Calculated properties

At the r2SCAN level, tetragonal HfPdCuGa2 in I-4m2 shows a lowest optical-branch frequency at the BZ center (negative for an imaginary mode) of 79.44 cm-1.

At the PBEsol level, rhombohedral MnFe2Pt in R-3m (same cell size and shape as MnFe2Ni) shows a lowest optical-branch frequency at the BZ center (negative for an imaginary mode) of 106.1 cm-1.

According to PBEsol, Heusler TiCo2Al (uniaxially strained by -1% along [110]) has a lowest optical-branch frequency at the BZ center (negative for an imaginary mode) of 223.8 cm-1.

At the PBEsol level, Mg6IrRh2Cu3 in C2/m (at 6 GPa) shows a lowest optical-branch frequency at the BZ center (negative for an imaginary mode) of 58.64 cm-1.

At the HSEsol level, tetragonal LaScPt2Zn in I-4m2 shows a lowest optical-branch frequency at the BZ center (negative for an imaginary mode) of 74.22 cm-1.

At the r2SCAN level, Sc2B2O4SeS in Cm (on the lattice of Y2B2O4SeS) shows a lowest optical-branch frequency at the BZ center (negative for an imaginary mode) of -84.79 cm-1, an average electronic part of the relative permittivity of 4.361 and a direction-averaged n(0) of 2.088.

At the PET-MAD-S 1.6 (machine-learned potential) level, orthorhombic HfSnGe2O8 in Pmmm shows a lowest optical-branch frequency at the BZ center (negative for an imaginary mode) of 90.60 cm-1, a lattice thermal conductivity (κ_xx + κ_yy + κ_zz)/3 at 300 K of 22.69 W/mK and a κ_l,avg (300 K, no isotope scattering) of 23.23 W/mK.

At the PET-OMat-S (machine-learned potential) level, tetragonal CaPdGa2Ge in I4mm shows a lowest optical-branch frequency at the BZ center (negative for an imaginary mode) of 84.48 cm-1.

At the LDA level, monoclinic Pb3SSe2 in C2/c shows a lowest optical-branch frequency at the BZ center (negative for an imaginary mode) of 32.12 cm-1.

According to PBEsol, monoclinic LaCN2Cl in P21/m (under biaxial strain of -1.2% in the (001) plane) has a lowest optical-branch frequency at the BZ center (negative for an imaginary mode) of 78.61 cm-1, an average electronic part of the relative permittivity of 4.920 and a direction-averaged n(0) of 2.218.

At the PBEsol level, rhombohedral BaPd2Zn in R-3m shows a lowest optical-branch frequency at the BZ center (negative for an imaginary mode) of 55.92 cm-1, a phonon-limited in-plane resistivity ρ_ab at 300 K of 9.758 μΩ·cm, a phonon-induced electrical resistivity in the c direction at 300 K of 26.96 μΩ·cm, an electron-phonon coupling constant λ of 0.223 and an electron mean free path λ (300 K) of 13.72 nm.

According to PET-MAD-S 1.6+D3(BJ) (machine-learned potential), SO2 in P1 has a lowest optical-branch frequency at the BZ center (negative for an imaginary mode) of 61.02 cm-1.

At the r2SCAN level, tetragonal WPtCd in P4/nmm (under biaxial strain of -1.5% in the (001) plane) shows a lowest optical-branch frequency at the BZ center (negative for an imaginary mode) of 31.88 cm-1.

At the PBEsol level, cubic In2O3 shows a lowest optical-branch frequency at the BZ center (negative for an imaginary mode) of 94.66 cm-1 and a n_e − n_o of 0.000.

At the optB88-vdW level, LaCd2 in Fd-3m shows a lowest optical-branch frequency at the BZ center (negative for an imaginary mode) of 56.94 cm-1.

At the HSE06 level, Pt3Al in Pm-3m (+1.6% biaxial strain in the (110) plane, other dimensions held) shows a lowest optical-branch frequency at the BZ center (negative for an imaginary mode) of 90.10 cm-1.

According to GFN1-xTB (tight binding), trigonal InGa2Al3As6 in P3m1 ((0001) plane strained biaxially by +4.5%, remaining dimensions unchanged) has a lowest optical-branch frequency at the BZ center (negative for an imaginary mode) of 18.91 cm-1.

At the MACE-MPA-0 (machine-learned potential) level, hexagonal SrAuSi in P63/mmc shows a lowest optical-branch frequency at the BZ center (negative for an imaginary mode) of 51.83 cm-1.

At the r2SCAN level, Na2CN2 in C2/m shows a lowest optical-branch frequency at the BZ center (negative for an imaginary mode) of 135.0 cm-1, an average electronic part of the relative permittivity of 2.636 and a direction-averaged n(0) of 1.624.

According to BLYP, an atomically thin sheet of CdBr2 (+1% in-plane uniaxial strain perpendicular to the shortest lattice vector) has a lowest optical-branch frequency at the BZ center (negative for an imaginary mode) of 61.31 cm-1.

At the PBEsol level, tetragonal Zr8LiPdAg2 in I4/mmm (shear strain of +3% between the [100] and [001] directions) shows a lowest optical-branch frequency at the BZ center (negative for an imaginary mode) of 43.74 cm-1.

At the HSE06+D3(BJ) level, rhombohedral GeBiTe3 in R-3 (+4.5% strain along [1-100], no Poisson relaxation) shows a lowest optical-branch frequency at the BZ center (negative for an imaginary mode) of 31.48 cm-1.

According to PBEsol, monoclinic Pb2SSe in C2/m has a lowest optical-branch frequency at the BZ center (negative for an imaginary mode) of 40.21 cm-1.

According to r2SCAN, monoclinic Sn6SeTe5 in C2/m has a lowest optical-branch frequency at the BZ center (negative for an imaginary mode) of -58.57 cm-1.

According to r2SCAN, cubic ScAu5 in F-43m (same cell size and shape as YAu5) has a lowest optical-branch frequency at the BZ center (negative for an imaginary mode) of -37.21 cm-1.

According to MACE-MPA-0 (machine-learned potential), cubic Mg4SnGeO8 in F-43m has a lowest optical-branch frequency at the BZ center (negative for an imaginary mode) of 156.1 cm-1.

According to PBEsol, orthorhombic Mo2Al in Cmcm has a lowest optical-branch frequency at the BZ center (negative for an imaginary mode) of 113.2 cm-1, an electron-phonon coupling constant λ of 0.451 and an electron mean free path λ (300 K) of 5.969 nm.

At the r2SCAN level, rhombohedral KYSe2 in R-3m shows a lowest optical-branch frequency at the BZ center (negative for an imaginary mode) of 102.5 cm-1.

At the optB88-vdW level, TaNiGa in F-43m (-2% biaxial strain in the (001) plane) shows a lowest optical-branch frequency at the BZ center (negative for an imaginary mode) of 184.8 cm-1.

According to PBEsol, trigonal InAl3SbAs3 in P3m1 (same cell size and shape as GaAl3SbAs3) has a lowest optical-branch frequency at the BZ center (negative for an imaginary mode) of 34.93 cm-1.

At the HSE06 level, cubic BaZn4La in F-43m shows a lowest optical-branch frequency at the BZ center (negative for an imaginary mode) of 81.55 cm-1.

At the HSE06 level, cubic TaCu3 in Pm-3m (same cell size and shape as TaCo3) shows a lowest optical-branch frequency at the BZ center (negative for an imaginary mode) of 133.9 cm-1.